First-principles data

Within OFR2, ScAgCuIn (F-43m) is found to have a unit cell volume of 277.8 Å³, a number of formula units Z of 4 and a volume per atom of 17.36 Å³.

Within MACE-MPA-0 (machine-learned potential), Cd3Se2S (Cmc21, #36) is found to have a unit cell volume (24 atoms) of 693.4 Å³.

the sodium lithium niobium oxide NaLiNb2O6 (R3, #146) was studied in SevenNet-0 (machine-learned potential), where its unit cell volume (hexagonal axes) equals 360.0 Å³ and its number of formula units Z equals 3.

Heusler HoPd2Sn was studied in DFT (r2SCAN), where its unit cell volume equals 302.9 Å³ and its number of atoms in the cell equals 16.

the barium iron hafnium oxide BaFe2HfO6 (P4/mmm, #123) was studied in MACE-MPA-0 (machine-learned potential), where its unit cell volume equals 119.8 Å³ and its number of atoms in the cell equals 10.

Within DFT (r2SCAN), NdCuSi (P63/mmc) is found to have a unit cell volume of 121.9 Å³, a number of formula units Z of 2 and a volume per atom of 20.31 Å³.

CoAsTe (Pmn21, #31) was studied in r2SCAN+rVV10, where its unit cell volume (Z = 2) equals 109.3 Å³.

BeZnCuGaSe4 (I-4, #82) was studied in DFT (r2SCAN), where its unit cell volume (16 atoms) equals 333.0 Å³.

Within DFT (r2SCAN), YAgO2 (I41/amd) is found to have a unit cell volume (32 atoms) of 514.2 Å³.

sphalerite ZnSe was studied in r2SCAN+rVV10, where its unit cell volume (8 atoms) equals 180.0 Å³.

Within MACE-MPA-0 (machine-learned potential), the zinc lead fluoride ZnPbF6 (R-3, #148) is found to have a unit cell volume (hexagonal axes) of 371.8 Å³ and a number of formula units Z of 3.

the calcium tungsten nitride Ca3W2N6 (I4/mmm, #139) was studied in DFT (r2SCAN), where its unit cell volume (Z = 2) equals 296.9 Å³.

the barium tin sulfide BaSnS3 (R3m, #160) was studied in PET-OMat-S (machine-learned potential), where its unit cell volume (hexagonal axes) equals 394.9 Å³, its number of atoms in the cell equals 15 and its volume per atom equals 26.33 Å³.

Within DFT (r2SCAN), ScAl2N3 (P63/mmc) is found to have a unit cell volume (12 atoms) of 112.6 Å³ and a volume per atom of 9.380 Å³.

Within SevenNet-l3i5 (machine-learned potential), the nickel oxide NiO (R-3m, #166) is found to have a unit cell volume (hexagonal axes) of 56.50 Å³ and a number of formula units Z of 3.

the Mo-Mn-Al compound Mo3Mn2Al6 (P-1, #2) was studied in DFT (PBE), where its unit cell volume (Z = 1) equals 163.6 Å³.

Al3P2Bi (P-4m2, #115) was studied in DFT (PBEsol), where its unit cell volume (12 atoms) equals 285.0 Å³.

Within hybrid DFT (HSE06), Pb4CoCuAg2N2 (I4/mmm) is found to have a unit cell volume (20 atoms) of 408.0 Å³.

Within revPBE, olivine Co2SiO4 is found to have a unit cell volume (28 atoms) of 307.4 Å³.

Within EAM (force field), L12 PtFe3 is found to have a unit cell volume of 47.73 Å³ and a number of formula units Z of 1.

Ni7Sn3 (C2/m) was studied in DFT (r2SCAN), where its unit cell volume equals 263.4 Å³, its number of formula units Z equals 2 and its volume per atom equals 13.17 Å³.

Within EAM (force field), the Ni-Pd-Au compound Ni8PdAu3 (P-6m2, #187) is found to have a unit cell volume of 157.5 Å³ and a number of formula units Z of 1.

the cesium copper arsenide CsCu4As3 (P4/mmm, #123) was studied in PET-OMat-S (machine-learned potential), where its unit cell volume equals 168.4 Å³ and its number of formula units Z equals 1.

Within DFT (r2SCAN), the Ti-Al compound Ti5Al (P-62m, #189) is found to have a unit cell volume of 101.3 Å³, a number of atoms in the cell of 6 and a volume per atom of 16.89 Å³.